## barium neptunium oxide (Ba2Np2O7) (Imma, No. 74)
r2SCAN results
total spin magnetic moment with spin-orbit coupling: 3.76 μB per formula unit

## Am3O7Sb (P-1, No. 2)
r2SCAN results
total spin magnetic moment with spin-orbit coupling: 17.51 μB per formula unit

## Zr2AuGa intermetallic (P4/mmm, No. 123)
r2SCAN results
total spin magnetic moment with spin-orbit coupling: 0.00 μB per formula unit

## Ti2NbSn (Ama2)
r2SCAN results
total spin magnetic moment with spin-orbit coupling: 1.62 μB per formula unit